r2SCAN gives MgMoO4 [Cmcm] a volume of the conventional unit cell (24 atoms) of 313.9 Å³ and a volume per atom of 13.08 Å³.

PET-OMat-S (machine-learned potential) predicts that orthorhombic Cu<sub>2</sub>SiTe<sub>3</sub> [No. 44] has a volume of the conventional unit cell of 319.2 Å³ and a number of formula units Z of 2.

r2SCAN+rVV10 gives rhombohedral Pd<sub>2</sub>NiIn<sub>4</sub> [No. 166] a volume of the conventional unit cell (hexagonal axes) of 417.7 Å³, a number of atoms in the cell of 21 and a volume per atom of 19.89 Å³.

PBEsol gives Li2SO4 [I-42m] a volume of the conventional unit cell of 161.7 Å³ and a number of formula units Z of 2.

PBEsol+D3(BJ) predicts that cubic Hg<sub>4</sub>TeS<sub>3</sub> [No. 215] has a volume of the conventional unit cell of 213.1 Å³ and a number of formula units Z of 1.

r2SCAN gives tetragonal pentamolybdenum trisilicide a volume of the conventional unit cell of 455.0 Å³ and a number of formula units Z of 4.

PBEsol gives tetragonal AuSnSb<sub>2</sub> [No. 122] a volume of the conventional unit cell of 510.9 Å³ and a number of atoms in the cell of 16.

rev-vdW-DF2 gives rhombohedral KScO<sub>2</sub> [No. 166] a volume of the conventional unit cell (hexagonal axes) of 164.4 Å³ and a number of formula units Z of 3.

r2SCAN predicts that rhombohedral Y<sub>2</sub>ReAl<sub>3</sub> [No. 166] has a volume of the conventional unit cell (hexagonal axes, Z = 3) of 348.7 Å³.

vdW-DF3-opt2 gives cubic zirconium dodecaboride [No. 225] a volume of the conventional unit cell of 402.5 Å³, a number of atoms in the cell of 52 and a volume per atom of 7.740 Å³.

r2SCAN predicts that rhombohedral rubidium hexachlorohafnate [No. 148] has a volume of the conventional unit cell (hexagonal axes, 27 atoms) of 793.8 Å³.

rev-vdW-DF2 predicts that tetragonal Bi<sub>2</sub>OS<sub>2</sub> [No. 129] has a volume of the conventional unit cell of 219.7 Å³, a number of atoms in the cell of 10 and a volume per atom of 21.97 Å³.